Computed values

We ran DFT (PBEsol) on LuAlTa2O8 (P2) and found that its static k value is 21.2.
We ran DFT (r2SCAN) on Fe2GeSi (P4/mmm) and found that its plasma energy is 3.75 eV, its rms Fermi velocity ⟨v_F²⟩^(1/2) is 7.48 ×10⁵ m/s, its λ × ρ0 is 27.6 ×10⁻¹⁶ Ω m², its minimum plasma frequency is 3.68 eV, its plasma frequency along the direction where it is highest is 3.79 eV and its resistivity × MFP along the best axis is 27.3 ×10⁻¹⁶ Ω m².
When Ag2GaAlO4 (I-4, no. 82) is calculated with DFT (r2SCAN), the me* is 0.30 m₀.
When the N–vacancy complex (NO–VIn) in InGaZnO4 (P2/m, no. 10) (an ordered alloy) is calculated with DFT (r2SCAN) (remark: N_O–v_In(+4) may not be converged; N_O(+4) may not be converged; the host may rearrange around v_In(0)), the association energy (positive means attraction) for N_O (q = +4) + Va_In (q = 0) → (N_O-Va_In) (q = +4) is 5.41 eV.
When MoNi4Pt3 (I4/mmm, no. 139) is calculated with DFT (r2SCAN), the shear modulus μ is 93.3 GPa, the Young's modulus is 248 GPa, the Poisson's ratio is 0.33, the mass density is 14.7 g/cm³, the incompressibility K is 241 GPa and the universal anisotropic index is 0.86.
When monoclinic As2Te3 is calculated with r2SCAN + spin-orbit coupling (remark: The undoped crystal's own electrons and holes change the coefficient by 10 μV/K or more up to 10¹⁹ per cm³ at 600 K and up to 10²⁰ at 900 K, and the second set's often at heavier doping and lower temperature too. Those values, of which some even have their sign reversed, hang on the gap, and on giving electrons and holes the same relaxation time. r2SCAN usually makes a gap too narrow. HSE06 gives these bands a gap of 0.58 eV), the smallest eigenvalue of the σ/τ tensor at zero doping and 300 K is 0.00016 ×10¹⁸ per Ω m s, the smallest eigenvalue of the σ/τ tensor at zero doping and 600 K is 0.066 ×10¹⁸ per Ω m s and the smallest eigenvalue of the σ/τ tensor at zero doping and 900 K is 0.59 ×10¹⁸ per Ω m s.
We ran DFT (r2SCAN) on V4Al3 (I4/mmm, no. 139) and found that its average volume per atom is 14.2 Å3/atom.
When Ca2Pt4AlSi3 (P-4m2, no. 115) is calculated with DFT (r2SCAN), the Fermi-level density of states is 0.51 per eV per atom.
When YPt3Sb (I4mm, no. 107) is calculated with DFT (r2SCAN), the real part of the dielectric constant at a wavelength of 633 nm is 0.96 and the imaginary permittivity ε″ at 633 nm is 21.
We ran r2SCAN+rVV10 on C10H15N5O2 (P-1, no. 2) and found that its B/G is 2.03, its longitudinal sound velocity vL is 3.78 km s⁻¹, its transverse acoustic velocity is 2.06 km s⁻¹, its mean sound speed is 2.30 km s⁻¹, its ΘD is 335 K and its κ_min is 1.1 W/(m·K).
We ran DFT (r2SCAN) on Y2Sc4S9 (P-3c1, no. 165) and found that its static k value is 19.0.
We ran DFT (r2SCAN) on Co2GeS4 (Fd-3m, no. 227) and found that its vibrational free energy at 50 K is 41 meV/atom, its vibrational free energy at 100 K is 39 meV/atom, its vibrational free energy at 200 K is 27 meV/atom, its vibrational free energy at 298 K is 4 meV/atom, its vibrational free energy at 600 K is -107 meV/atom and its vibrational free energy at 1000 K is -313 meV/atom.
When Y5In3Al (P63/mcm, no. 193) is calculated with DFT (r2SCAN), the mean atoms-in-molecules (AIM) basin volume for Y is 18.9 Å3, the mean atoms-in-molecules (AIM) basin volume for In is 40.2 Å3 and the mean atoms-in-molecules (AIM) basin volume for Al is 29.4 Å3.
We ran r2SCAN shifted to the HSE06 gap on CaGeP2 (C2/c, no. 15) and found that its refractive index extrapolated to infinite wavelength is 3.09, its high-frequency dielectric constant ε∞ is 9.56, its index of refraction at 589 nm is 3.72, its long-wavelength refractive-index anisotropy is 0.117, its optical birefringence at 589 nm is 0.409 and its E_onset (direct absorption, α = 1/μm) is 1.87 eV.
We ran DFT (r2SCAN) on U (Cmcm) and found that its elastic constant C44 is 159 GPa, its elastic constant C55 is 148 GPa and its elastic constant C66 is 113 GPa.
When Nb4BTe5 (C2/m, no. 12) is calculated with DFT (r2SCAN), the mean atoms-in-molecules (AIM) basin volume for Nb is 14.8 Å3, the mean atoms-in-molecules (AIM) basin volume for B is 13.4 Å3 and the mean atoms-in-molecules (AIM) basin volume for Te is 31.7 Å3.